DFT (r2SCAN) gives CuScS2 in P2/m, monoclinic an E_above_hull of 0.0 meV atom⁻¹, an E_coh per atom of 4.95 eV per atom and a ρ_calc of 3.95 g/cc. DFT (r2SCAN) gives copper(III) fluoride in Im-3, cubic an E_above_hull of 12 meV atom⁻¹, an E_coh per atom of 3.28 eV per atom and a ρ_calc of 4.29 g/cc. DFT (r2SCAN) gives Ca2Ir3O8 in C2/m an E_above_hull of 55 meV atom⁻¹, an E_coh per atom of 5.34 eV per atom, a ρ_calc of 7.71 g/cc, an E_form (SOC) of -1.653 eV per atom and a cohesion energy calculated with SO coupling of 5.20 eV per atom. DFT (r2SCAN) predicts that lithium magnesium germanate in Pmn2_1, orthorhombic has an E_above_hull of 0.0 meV atom⁻¹, an E_coh per atom of 4.87 eV per atom and a ρ_calc of 3.38 g/cc. r2SCAN+rVV10 gives Cs2AgBaCl5 in Cmc2_1, orthorhombic an E_above_hull of 53 meV atom⁻¹, an E_coh per atom of 3.65 eV per atom and a ρ_calc of 3.78 g/cc. DFT (r2SCAN) gives K2PaNpO6 in Fm-3m an E_above_hull of 19 meV atom⁻¹, an E_coh per atom of 6.12 eV per atom, a ρ_calc of 6.63 g/cc and an E_form (SOC) of -3.196 eV per atom. r2SCAN+rVV10 predicts that ThIBr3 in C2/m, monoclinic has an E_above_hull of 41 meV atom⁻¹, an E_coh per atom of 4.24 eV per atom, a ρ_calc of 5.17 g/cc and an E_form (SOC) of -1.786 eV per atom. r2SCAN+rVV10 predicts that C10H10B2N4 in P21/m has an E_above_hull of 495 meV atom⁻¹, an E_coh per atom of 4.97 eV per atom and a ρ_calc of 1.34 g/cc. r2SCAN+rVV10 predicts that LiCl2 in P-1 has an E_above_hull of 37 meV atom⁻¹, an E_coh per atom of 2.86 eV per atom and a ρ_calc of 2.08 g/cc. DFT (r2SCAN) predicts that InSbO3 in R3m, rhombohedral has an E_above_hull of 78 meV atom⁻¹, an E_coh per atom of 4.24 eV per atom, a ρ_calc of 5.99 g/cc and an E_form (SOC) of -1.543 eV per atom. r2SCAN+U predicts that Rb2LiCrO4 in Fddd, orthorhombic has an E_above_hull of 78 meV atom⁻¹ and a ρ_calc of 3.46 g/cc. DFT (r2SCAN) predicts that barium iridate in C2/c, monoclinic has an E_above_hull of 38 meV atom⁻¹, an E_coh per atom of 5.32 eV per atom, a ρ_calc of 9.16 g/cc and an E_form (SOC) of -1.819 eV per atom. Measurements on it find a density of 9.17 g/cm³ (6H, crystallographic density). r2SCAN+U gives K2NiF4-type K2FeF4 an E_above_hull of 0.0 meV atom⁻¹ and a ρ_calc of 3.11 g/cc. r2SCAN+U gives SrMg2NiF8 in Cmmm, orthorhombic an E_above_hull of 94 meV atom⁻¹ and a ρ_calc of 3.74 g/cc. r2SCAN+U predicts that marinite Li2Co(SO4)2 has an E_above_hull of 0.0 meV atom⁻¹ and a ρ_calc of 2.93 g/cc. r2SCAN+rVV10 gives ZnMn2O8 in P-3, trigonal an E_above_hull of 240 meV atom⁻¹, an E_coh per atom of 4.09 eV per atom and a ρ_calc of 3.44 g/cc. DFT (r2SCAN) predicts that Mg4Zn3Sb2O12 in C2/c, monoclinic has an E_above_hull of 2 meV atom⁻¹, an E_coh per atom of 4.56 eV per atom, a ρ_calc of 5.16 g/cc and an E_form (SOC) of -2.158 eV per atom. r2SCAN+U gives RbBa2PuO6 in P2_1/c, monoclinic an E_above_hull of 0.0 meV atom⁻¹ and a ρ_calc of 6.27 g/cc. r2SCAN+rVV10 gives Ba4Ge3S9Cl2 in P6_3, hexagonal an E_above_hull of 0.0 meV atom⁻¹, an E_coh per atom of 4.49 eV per atom and a ρ_calc of 3.74 g/cc. DFT (r2SCAN) gives CsBi(CO3)2 in C2/c, monoclinic an E_above_hull of 12 meV atom⁻¹, an E_coh per atom of 5.12 eV per atom, a ρ_calc of 4.88 g/cc and an E_form (SOC) of -1.542 eV per atom. DFT (r2SCAN) predicts that Al2UO6 in C2/m has an E_above_hull of 28 meV atom⁻¹, an E_coh per atom of 6.55 eV per atom, a ρ_calc of 6.70 g/cc and an E_form (SOC) of -3.276 eV per atom. r2SCAN+rVV10 gives CdAlI4 in P-1, triclinic an E_above_hull of 11 meV atom⁻¹, an E_coh per atom of 2.49 eV per atom, a ρ_calc of 4.61 g/cc and an E_form (SOC) of -0.661 eV per atom. DFT (r2SCAN) gives Na2CeMnS4 in Imma an E_above_hull of 33 meV atom⁻¹, an E_coh per atom of 4.24 eV per atom and a ρ_calc of 3.57 g/cc. r2SCAN+rVV10 gives C14H12BF2NO2 in Cc, monoclinic an E_above_hull of 203 meV atom⁻¹, an E_coh per atom of 5.24 eV per atom and a ρ_calc of 1.52 g/cc.